Computed values

crystal & space group & functional & result \\
\hline
CaSnSeS & Pmm2 & r2SCAN+rVV10 & electron DOS effective mass 0.40 mₑ; effective DOS N$_{c}$ (T = 300 K) 6.4e+18 cm^-3; CB1–CB2 separation 0.22 eV; valence-band hole effective mass 0.064 mₑ; m$_{h}$* (DOS) 0.061 mₑ; N$_{v}$ at room temperature 3.8e+17 cm^-3 \\
CsK$_{2}$PtO$_{2}$ & Pnnm, no. 58 & r2SCAN+rVV10 & electron DOS effective mass 6.2 mₑ; effective DOS N$_{c}$ (T = 300 K) 3.9e+20 cm^-3; splitting between the lowest CB and the next like-spin CB 0.00 eV; ΔE from CBM to opposite-spin CBM 1.19 eV; valence-band hole effective mass 10 mₑ; m$_{h}$* (DOS) 10 mₑ \\